Cu2Ti [Cmcm] by rVV10 (remark: other calculations of this phase find no net moment) → net moment 0.79 μB/formula unit
AgCr2K3O8 [P-3m1] by r²SCAN+rVV10 → total spin moment 0.00 μB per formula unit
Ag2PdSn4 [C2/m] by r²SCAN+rVV10 → net magnetic moment 0.00 μB per formula unit
CaCuO7P2 [P2_1/c] by r²SCAN0 (remark: in its own antiferromagnetic order) → net magnetic moment 0.00 μB/formula unit